We ran MACE-MPA-0 (machine-learned potential) on Na2TeO4 in Cmcm and found that its conventional cell volume is 452.4 Å³ and its number of atoms in the cell is 28. When Cr5Mn in C2/m is calculated with PET-OMat-S (machine-learned potential), the volume of the unit cell (12 atoms) is 137.9 Å³. When Na2LiF3 in P-3m1 is calculated with PET-MAD-S 1.6+D3(BJ) (machine-learned potential), the cell volume (Z = 1) is 63.27 Å³ and the volume per atom is 10.54 Å³. When HfZr3C4 in #12 is calculated with PBE, the cell volume is 206.9 Å³ and the number of formula units Z is 2. When CaPdAuAg in I-4m2 is calculated with PBEsol, the unit cell volume is 144.7 Å³, the number of formula units Z is 2 and the volume per atom is 18.09 Å³. We ran r²SCAN on Cu3Ga in #221 and found that its unit cell volume (4 atoms) is 48.56 Å³. We ran PBEsol on YS in Immm and found that its conventional cell volume (Z = 2) is 81.31 Å³ and its volume per atom is 20.33 Å³. We ran PBEsol on Ti2Sn2Te3SSe4 in #1 and found that its volume of the conventional unit cell is 361.9 Å³ and its number of formula units Z is 1. When BaMgBi2 in #44 is calculated with r²SCAN, the unit cell volume (16 atoms) is 558.4 Å³. We ran r²SCAN+rVV10 on InMoO4F in #12 (remark: doubtful: it relaxed to a cell whose proportions differ from the given one's by over 8%) and found that its volume of the conventional unit cell (Z = 4) is 446.6 Å³. We ran r²SCAN on Zr2MoIn in #123 and found that its cell volume (Z = 1) is 81.80 Å³ and its volume per atom is 20.45 Å³. When BaHg2Bi in #225 is calculated with r²SCAN, the unit cell volume (16 atoms) is 501.4 Å³ and the volume per atom is 31.34 Å³. When PtTaS2Te2 in #156 is calculated with r²SCAN+D3(BJ), the volume of the unit cell (6 atoms) is 138.2 Å³ and the volume per atom is 23.04 Å³. When Nb2Bi in #139 is calculated with PBE, the volume of the conventional unit cell (Z = 2) is 123.6 Å³. We ran PET-MAD-S 1.6 (machine-learned potential) on Zr4CN3 in #10 and found that its volume of the conventional unit cell is 98.16 Å³ and its number of formula units Z is 1. When Eu3Co3Ga in #63 is calculated with PBE+U, the cell volume V (Z = 4) is 612.6 Å³ and the volume per atom is 21.88 Å³. When RbZn3GaS5 in #5 is calculated with r²SCAN, the unit-cell volume is 3586 Å³ and the number of atoms in the cell is 160. We ran r²SCAN on WIr2 in #12 and found that its cell volume V (18 atoms) is 263.5 Å³. When RuP4 in #2 is calculated with r²SCAN+rVV10, the volume of the unit cell is 312.0 Å³, the number of atoms in the cell is 20 and the volume per atom is 15.60 Å³. When NaTiPoTe in #166 is calculated with PBEsol, the cell volume (hexagonal axes) is 643.2 Å³, the number of atoms in the cell is 24 and the volume per atom is 26.80 Å³. When LuMgNO in #123 is calculated with r²SCAN+rVV10, the unit cell volume is 47.12 Å³ and the number of atoms in the cell is 4. We ran r²SCANh on C14 NbMn2 and found that its conventional cell volume (Z = 4) is 189.6 Å³. When Ti4C5 in #87 is calculated with r²SCAN, the cell volume is 201.4 Å³ and the number of formula units Z is 2. We ran SevenNet-0 (machine-learned potential) on ordered In0.5Al0.375Ga0.125N in #6 and found that its unit cell volume is 213.8 Å³ and its number of atoms in the cell is 16.